Simulation summary

compound  symmetry  case  method  remark  result
Pb2WO5  C2/m  electrons  r2SCAN+SOC  -  Seebeck coefficient at 300 K (doping 1e+18 per cm³) -537 μV/K; Seebeck coefficient at 300 K (doping 1e+19 per cm³) -340 μV/K; Seebeck coefficient at 300 K (doping 1e+20 per cm³) -152 μV/K; Seebeck coefficient at 300 K (doping 1e+21 per cm³) -30 μV/K
strontium monofluorophosphate  P21/c  mobile electrons  r2SCAN+SOC  -  Seebeck coefficient at 300 K (doping 1e+18 per cm³) -402 μV/K; Seebeck coefficient at 300 K (doping 1e+19 per cm³) -211 μV/K; Seebeck coefficient at 300 K (doping 1e+20 per cm³) -67 μV/K
Cl1 Li4 N1  R-3m  mobile electrons  r2SCAN+SOC  -  Seebeck coefficient at 300 K (doping 1e+18 per cm³) -486 μV/K; Seebeck coefficient at 300 K (doping 1e+19 per cm³) -291 μV/K; Seebeck coefficient at 300 K (doping 1e+20 per cm³) -118 μV/K; Seebeck coefficient at 300 K (doping 1e+21 per cm³) -34 μV/K
cubic antiperovskite Rb3OBr  -  mobile electrons  r2SCAN+SOC  The undoped crystal's own electrons and holes change the coefficient by 10 μV/K or more up to 10¹⁸ per cm³ at 900 K, and the second set's often at heavier doping and lower temperature too. Those values hang on the gap, and on giving electrons and holes the same relaxation time. r2SCAN usually makes a gap too narrow. HSE06 gives these bands a gap of 1.61 eV  Seebeck coefficient at 300 K (doping 1e+18 per cm³) -365 μV/K; Seebeck coefficient at 300 K (doping 1e+19 per cm³) -178 μV/K; Seebeck coefficient at 300 K (doping 1e+20 per cm³) -53 μV/K